First-principles data

Formula, Symmetry, System, Functional, Remark, "EFS(H₂ dissociation, adjacent fragments, r²SCAN) [eV]"
Ca3Ru2O7, Cmc21, (100) surface, r²SCAN, "on (100), next to Ca and O", -0.07